Simulation summary

FeAlSn (space group I4mm, #107), biaxial ε_∥ = +2.25%, (001) plane | PBEsol | computed E_g 0.00 eV